Q: What does PBEsol give for VSn [P2₁3]?
A: The formation energy is 0.03 eV/atom.

Q: What does HSE06 give for Li₄Ni₃Mn₅O₁₆ [P2/m]?
A: The formation energy is -1.74 eV/atom.

Task: estimate the r²SCAN result for Sc2Ga [P63/mmc].
Answer: formation energy -0.54 eV/atom

Q: What does r²SCAN give for MgZrN2 [P63/mmc]?
A: The formation energy is -1.41 eV/atom.

Q: What does r²SCAN+rVV10 give for ordered Ga₀.₅Al₀.₅Sb [I-42d]?
A: The formation energy is -0.22 eV/atom.

Task: estimate the r²SCAN result for Fe₇GaAl₄ [P-3m1].
Answer: formation energy -0.17 eV/atom

Q: What does r²SCAN give for BaIrAl₂ [Cmcm]?
A: The formation energy is -0.69 eV/atom.

Task: estimate the r²SCAN+U+rVV10 result for KPbCuBr₅ [C2/c].
Answer: formation energy -0.99 eV/atom

Task: estimate the r²SCAN result for KNa₂Au₃As₂ [R-3m].
Answer: formation energy -0.52 eV/atom

Q: What does PBEsol give for In2GaAlAs4 [Pmm2]?
A: The formation energy is -0.26 eV/atom.

Q: What does r²SCAN+rVV10 give for C11H16ClN5O2 [Cc]?
A: The formation energy is -0.19 eV/atom.

Task: estimate the vdW-DF-C09 result for ordered Hf₀.₅Zr₀.₅GeSe₄ [I-4] (remark: doubtful: it includes the strain energy of another functional's geometry).
Answer: formation energy -0.67 eV/atom